{"formula": "tetragonal HfGeO4", "sg": "I41/amd, #141", "xc": "MACE-MPA-0 (machine-learned potential)", "conventional cell volume (24 atoms) [Å³]": 284.6}
{"formula": "monoclinic Sr2MoAgO6", "sg": "C2/m, #12", "xc": "PBEsol", "unit cell volume [Å³]": 264.7, "number of formula units Z": 2}
{"formula": "monoclinic Mg2CuAuSb2", "sg": "Pm, #6", "xc": "r²SCAN", "cell volume [Å³]": 509.5, "number of formula units Z": 4, "volume per atom [Å³]": 21.23}
{"formula": "MgZnO2", "sg": "P4/mmm", "xc": "rigid-ion Morse (force field)", "volume of the conventional unit cell (4 atoms) [Å³]": 37.16, "volume per atom [Å³]": 9.289}
{"formula": "triclinic HfSeS4", "sg": "P-1, #2", "xc": "vdW-DF3-opt2", "cell volume V [Å³]": 130.3, "number of atoms in the cell": 6}
{"formula": "orthorhombic Ge3Te2S4", "sg": "Fdd2, #43", "xc": "HSEsol", "cell volume V (72 atoms) [Å³]": 2420}
{"formula": "tetragonal Hf2ZrTiSe8", "sg": "P-42m, #111", "xc": "revPBE", "unit cell volume [Å³]": 291.8, "number of formula units Z": 1, "volume per atom [Å³]": 24.31}
{"formula": "tetragonal Na2CdTe2", "sg": "P-4m2, #115", "xc": "HSEsol", "volume of the unit cell [Å³]": 170.9, "number of formula units Z": 1, "volume per atom [Å³]": 34.18}
{"formula": "tetragonal MgSc2CSn", "sg": "P4/mmm, #123", "xc": "PBEsol", "cell volume V (5 atoms) [Å³]": 88.37}
{"formula": "trigonal TaPtSSe3", "sg": "P3m1, #156", "xc": "LDA", "unit cell volume (6 atoms) [Å³]": 121.9}
{"formula": "monoclinic HfTe3", "sg": "P21/m, #11", "xc": "LDA", "cell volume (8 atoms) [Å³]": 216.8, "volume per atom [Å³]": 27.10}
{"formula": "tetragonal ScTaO4", "sg": "P-4m2, #115", "xc": "PBE", "unit-cell volume [Å³]": 64.69, "number of atoms in the cell": 6}
{"formula": "hexagonal LiFeN", "sg": "P63mc, #186", "xc": "MACE-MPA-0 (machine-learned potential)", "remark": "doubtful: it relaxed to a cell whose proportions differ from the given one's by over 8%", "unit cell volume [Å³]": 62.34, "number of atoms in the cell": 6}
{"formula": "trigonal PdCuP2", "sg": "P-3m1, #164", "xc": "HSE06", "volume of the conventional unit cell [Å³]": 59.93, "number of atoms in the cell": 4}
{"formula": "trigonal Cs2PuCl6", "sg": "P-3m1, #164", "xc": "PBEsol", "unit cell volume (Z = 1) [Å³]": 283.6}
{"formula": "trigonal W2S3Se", "sg": "P3m1, #156", "xc": "optB88-vdW", "cell volume [Å³]": 114.9, "number of formula units Z": 1, "volume per atom [Å³]": 19.15}